Mn-Ni-Zn compound MnNi15Zn4 (P4/mmm)
functional: DFT (r2SCAN)
volumetric mass density: 9.01 g/cm3
energy above the convex hull of competing phases: 19 meV atom⁻¹
cohesive energy of the solid: 4.07 eV atom⁻¹
DOS at E_F: 0.65 per eV per atom

C8H9NOS (P-1), P = 4.5 GPa
functional: r2SCAN+D3(BJ)
calculated direct band gap: 3.531 eV

NdRhSi3 (I4mm), (101) surface, ending in Nd over Si
functional: DFT (r2SCAN)
WF: 2.30 eV

ScYS2Br2 (Pmm2)
functional: hybrid DFT (HSE06)
calculated band gap: 3.23 eV